{"compound": "BiRuO5", "space_group": "P1", "method": "r2SCAN+rVV10", "exfoliation energy excluding the vdW contribution [meV Å⁻²]": 4}